Calculated properties

amorphous 36.1La2O3·54.4ZrO2·9.5GeO2 was studied in r2SCAN+rVV10 (remark: a learned potential made the glass), where its mass density equals 5.91 g/cm^3.
Within r2SCAN+rVV10, WNi8 [I4/mmm] is found to have a ρ of 11.12 g/cm^3, a ΔE vs. competing phases of 19 meV/atom, an atomization energy per atom of 5.31 eV atom⁻¹ and a total density of states (TDOS) at EF of 1.00 per eV per atom.
CeS2 [P21/c] was studied in r2SCAN, where its ρ equals 5.02 g/cm^3. As measured, CeS2 (orthorhombic, Pnma) has a density of 4.9 g/cm³.
Within r2SCAN, Mn2CoSn3 intermetallic [Cmmm] is found to have a ρ of 7.54 g/cm^3.
Within r2SCAN, YCo3Ni2 intermetallic [P6/mmm] is found to have a ρ of 7.78 g/cm^3, a ΔE vs. competing phases of 49 meV/atom, an atomization energy per atom of 4.75 eV atom⁻¹ and a total density of states (TDOS) at EF of 0.90 per eV per atom.
NiCoGe (nickel cobalt germanide) [I4mm] was studied in PBEsol, where its ρ equals 9.311 g/cm^3, its mean distance to the closest neighbouring atom equals 2.400 Å, its lattice parameter a equals 2.842 Å and its Ni-site bond length averaged over the 14 nearest neighbours equals 2.622 Å.
LaTiAs2 (lanthanum titanium arsenide) [Pnma] was studied in r2SCAN+rVV10, where its ρ equals 6.09 g/cm^3, its ΔE vs. competing phases equals 96 meV/atom, its atomization energy per atom equals 5.18 eV atom⁻¹ and its total density of states (TDOS) at EF equals 0.46 per eV per atom.
Within r2SCAN, Mo2SiO5 [R-3c] is found to have a ρ of 5.24 g/cm^3, a ΔE vs. competing phases of 40 meV/atom and an atomization energy per atom of 6.05 eV atom⁻¹.
YRu4Si6 (yttrium ruthenium silicide) [I-42m] was studied in r2SCAN, where its ρ equals 6.215 g/cm^3, its mean distance to the closest neighbouring atom equals 2.395 Å, its lattice parameter a equals 6.325 Å, its c equals 8.838 Å and its Si-site bond length averaged over the 4 nearest neighbours equals 2.439 Å.
W2ZnS4 [Fd-3m] was studied in r2SCAN, where its ρ equals 7.469 g/cm^3, its mean distance to the closest neighbouring atom equals 2.313 Å, its lattice parameter a equals 9.995 Å and its mean first-shell distance ⟨R⟩ for the S site equals 2.260 Å.
MgCN2 [Pnma] was studied in r2SCAN, where its ρ equals 2.528 g/cm^3, its mean distance to the closest neighbouring atom equals 1.462 Å, its lattice parameter a equals 10.82 Å, its unit cell dimension b equals 3.261 Å, its c equals 4.791 Å and its minimum nearest-neighbour distance for Mg equals 2.180 Å.
Li4Ni3Mn5O16 (lithium nickel manganese oxide) [P2/m] was studied in r2SCAN+U, where its ρ equals 4.51 g/cm^3, its ΔE vs. competing phases equals 15 meV/atom and its total density of states (TDOS) at EF equals 0.03 per eV per atom.
Within r2SCAN+rVV10, Na2AgSb (sodium silver antimonide) [Cmcm] is found to have a ρ of 4.46 g/cm^3, a ΔE vs. competing phases of -30 meV/atom and an atomization energy per atom of 2.48 eV atom⁻¹.
InSH [P-6m2] was studied in PBEsol, where its ρ equals 5.735 g/cm^3, its mean distance to the closest neighbouring atom equals 2.332 Å, its lattice parameter a equals 3.620 Å, its c equals 3.772 Å and its In-site bond length averaged over the 3 nearest neighbours equals 2.090 Å.
Within r2SCAN+rVV10, GeTa2O7 [P2/c] is found to have a ρ of 7.36 g/cm^3, a ΔE vs. competing phases of 57 meV/atom and an atomization energy per atom of 6.77 eV atom⁻¹.
Within r2SCAN, Be2Si8C9 [P-4m2] is found to have a ρ of 3.14 g/cm^3, a ΔE vs. competing phases of 15 meV/atom and an atomization energy per atom of 6.26 eV atom⁻¹.
Within r2SCAN, NbAu2 intermetallic [I4/mmm] is found to have a ρ of 15.43 g/cm^3, an atomization energy per atom of 4.57 eV atom⁻¹ and a total density of states (TDOS) at EF of 0.61 per eV per atom.
AlWO5 [P21/c] was studied in r2SCAN+rVV10, where its ρ equals 6.09 g/cm^3, its ΔE vs. competing phases equals 78 meV/atom, its atomization energy per atom equals 6.23 eV atom⁻¹ and its total density of states (TDOS) at EF equals 0.07 per eV per atom.
Within r2SCAN+rVV10, Pb2AsI [R-3m] is found to have a ρ of 7.85 g/cm^3, a ΔE vs. competing phases of -23 meV/atom, an atomization energy per atom of 3.05 eV atom⁻¹ and a total density of states (TDOS) at EF of 0.03 per eV per atom.
GaAs2 [Pa-3] was studied in r2SCAN, where its ρ equals 5.931 g/cm^3, its mean distance to the closest neighbouring atom equals 2.447 Å, its lattice parameter a equals 6.265 Å and its Ga-site bond length averaged over the 6 nearest neighbours equals 2.635 Å.
Within r2SCAN, ordered Sn0.8Si0.2 [P-1] is found to have a ρ of 5.27 g/cm^3, a ΔE vs. competing phases of 66 meV/atom, an atomization energy per atom of 3.48 eV atom⁻¹ and a total density of states (TDOS) at EF of 0.00 per eV per atom.
Within PBEsol, ScGaN2 [Pmc21] is found to have a ρ of 4.674 g/cm^3, a mean distance to the closest neighbouring atom of 1.978 Å, a lattice parameter a of 3.351 Å, a unit cell dimension b of 5.922 Å, a c of 5.109 Å and a Ga-site bond length averaged over the 4 nearest neighbours of 1.967 Å.
Mn2HgSn intermetallic [C2/m] was studied in r2SCAN+rVV10, where its ρ equals 9.55 g/cm^3, its ΔE vs. competing phases equals 90 meV/atom, its atomization energy per atom equals 2.76 eV atom⁻¹ and its total density of states (TDOS) at EF equals 0.44 per eV per atom.
Within r2SCAN, amorphous Zr68P18Cu14 (remark: a learned potential made the glass) is found to have a mass density of 6.48 g/cm^3.
Within r2SCAN, wurtzite-derived Mg2SbN3 [Cmc21] is found to have a ρ of 4.35 g/cm^3, a ΔE vs. competing phases of -14 meV/atom and an atomization energy per atom of 3.92 eV atom⁻¹.
Within a learned potential, amorphous Si65La29Al6 oxide is found to have a mass density of 3.521 g/cm^3, an atomic density of 67.013 atoms/nm³ and a mean cation coordination number of 4.856.
Within r2SCAN, Ba3Sr3ZnIn2 intermetallic [P-62m] is found to have a ρ of 4.24 g/cm^3.
Within r2SCAN+U, BeTi3B6O16 [R3m] is found to have a ρ of 3.73 g/cm^3 and a ΔE vs. competing phases of 60 meV/atom.
cubic SnCa2 was studied in r2SCAN, where its ρ equals 3.076 g/cm^3, its mean distance to the closest neighbouring atom equals 3.267 Å, its lattice parameter a equals 7.544 Å and its Sn-site bond length averaged over the 8 nearest neighbours equals 3.267 Å. Experimentally, SnCa2 (Pnma) has a density of 3.47 g/cm³ (single crystal, 273 K).
Within r2SCAN, Sr2InIrO6 (strontium indium iridium oxide) [C2/m] is found to have a ρ of 7.31 g/cm^3, a ΔE vs. competing phases of 11 meV/atom and an atomization energy per atom of 5.09 eV atom⁻¹.
PuBN2 [R-3c] was studied in r2SCAN, where its ρ equals 9.85 g/cm^3 and its atomization energy per atom equals 6.17 eV atom⁻¹.
BaZn2O3 (barium zinc oxide) [Immm] was studied in r2SCAN, where its ρ equals 6.53 g/cm^3 and its ΔE vs. competing phases equals 25 meV/atom.